Computed values

According to G0W0 with the Bethe-Salpeter equation (from r2SCAN), MgZr2N2Cl4 [P-3m1] (remark: estimated for the indirect exciton, with the direct one at 3.01 eV) has a computed optical gap by G0W0 and the Bethe-Salpeter equation of 2.77 eV.
At the G0W0 with the Bethe-Salpeter equation (from r2SCAN) level, palmierite-type Ba₃Nb₂O₈ shows a computed optical gap by G0W0 and the Bethe-Salpeter equation of 5.73 eV, an energy of the lowest direct exciton by G0W0 and the Bethe-Salpeter equation of 5.81 eV and a computed binding energy of the exciton that the optical gap counts of 0.90 eV.
According to G0W0 with the Bethe-Salpeter equation (from r2SCAN), LiPF6 [R-3] has a computed optical gap by G0W0 and the Bethe-Salpeter equation of 11.53 eV, an energy of the lowest direct exciton by G0W0 and the Bethe-Salpeter equation of 11.53 eV and a computed binding energy of the exciton that the optical gap counts of 2.72 eV.
At the G0W0 with the Bethe-Salpeter equation (from r2SCAN) level, KAuS2 [P4/mbm] (remark: estimated for the indirect exciton, with the direct one at 2.16 eV) shows a computed optical gap by G0W0 and the Bethe-Salpeter equation of 1.81 eV.
According to G0W0 with the Bethe-Salpeter equation (from r2SCAN), monoclinic tin(II) hydrogen phosphate (SnHPO₄) [P2₁/c] has a computed optical gap by G0W0 and the Bethe-Salpeter equation of 5.15 eV, an energy of the lowest direct exciton by G0W0 and the Bethe-Salpeter equation of 5.15 eV and a computed binding energy of the exciton that the optical gap counts of 0.56 eV.
At the G0W0 with the Wannier-Mott model (from r2SCAN) level, triclinic CaGe₂O₅ (remark: with the binding by the Wannier-Mott model) shows a computed optical gap by G0W0 and the Bethe-Salpeter equation of 5.13 eV.
According to G0W0 with the Bethe-Salpeter equation (from r2SCAN), monoclinic Al₂GeO₄(OH)₂ [C2/c] has a computed optical gap by G0W0 and the Bethe-Salpeter equation of 6.98 eV, an energy of the lowest direct exciton by G0W0 and the Bethe-Salpeter equation of 6.98 eV and a computed binding energy of the exciton that the optical gap counts of 0.85 eV.
According to G0W0 with the Bethe-Salpeter equation (from r2SCAN), triclinic Sc₄(SO₃)(SO₄)₅ [P1] has a computed optical gap by G0W0 and the Bethe-Salpeter equation of 5.63 eV, an energy of the lowest direct exciton by G0W0 and the Bethe-Salpeter equation of 5.64 eV and a computed binding energy of the exciton that the optical gap counts of 1.65 eV.
According to G0W0 with the Bethe-Salpeter equation (from r2SCAN), NaB2CN [Pbcm] (remark: estimated for the indirect exciton, with the direct one at 2.37 eV) has a computed optical gap by G0W0 and the Bethe-Salpeter equation of 1.77 eV.